CdHg₃S₄ in I-42m, #121 by GW (G₀W₀@HSE06) -> computed smallest direct gap 1.05 eV, QP weight at the VBM 0.76, quasiparticle weight at the conduction band minimum 0.80, computed band gap with SOC 0.99 eV, computed smallest same-k valence-to-conduction gap with SOC 0.99 eV
cubic double perovskite BiNaRb₂F₆ by HSE -> computed smallest direct gap 6.50 eV
Mg2AuInSe4 in I-42m by HSE -> computed smallest direct gap 1.61 eV, computed band gap with SOC 1.52 eV, computed smallest same-k valence-to-conduction gap with SOC 1.52 eV
Sr₂Si₃O₈ in P2₁/c, #14 by r2SCAN0 -> computed smallest direct gap 7.44 eV, ρ_calc 3.53 g/cm3, signed distance to the hull of all other phases (positive above) 22 meV atom⁻¹
FeBiO₄ in I4₁/a, #88 by r2SCAN+U -> computed smallest direct gap 0.26 eV, computed band gap with SOC 0.27 eV
Hg₂F₅ in P-1, #2 by HSE -> computed smallest direct gap 1.65 eV, computed band gap with SOC 1.60 eV
ZnGaAlSe4 in I-4 by HSE -> computed smallest direct gap 2.52 eV, computed band gap with SOC 2.39 eV, computed smallest same-k valence-to-conduction gap with SOC 2.39 eV
BiSe₂ in C2/m, #12 by HSE06+D3 -> computed smallest direct gap 1.25 eV, computed band gap with SOC 0.70 eV, ρ_calc 7.91 g/cm3, signed distance to the hull of all other phases (positive above) -1 meV atom⁻¹
Pu₂MgBa₃O₉ in P-3m1, #164 by r2SCAN+U -> computed smallest direct gap 1.82 eV, computed band gap with SOC 1.77 eV
yellow HgI₂ in Cmc2₁, #36 by HSE -> computed smallest direct gap 2.96 eV, computed band gap with SOC 2.48 eV, computed smallest same-k valence-to-conduction gap with SOC 2.67 eV; vs lab value: band gap 2.39 eV (β); HgI2 (tetragonal, P42/nmc): band gap 2.13 eV (300 K, direct)
Nb₃Rb₂O₅Cl₇ in C2/c, #15 by HSE -> computed smallest direct gap 3.71 eV, computed band gap with SOC 3.69 eV
AlAsO₃ in R-3, #148 by HSE -> computed smallest direct gap 5.70 eV, computed band gap with SOC 5.11 eV
In(OH)3 in R-3, on the r2SCAN structure by HSE -> computed smallest direct gap 4.76 eV; vs lab value: In(OH)3 (Im-3): band gap 5.15 eV
In₂La₂BaS₇ in Pbam, #55, geometry: r2SCAN by G₀W₀@PBE -> computed smallest direct gap 2.37 eV
UCuFrTe₃ in Cmcm, #63 by HSE -> computed smallest direct gap 1.76 eV
IrK₂Rb₃O₆ in C2/m, #12 by HSE -> computed smallest direct gap 1.03 eV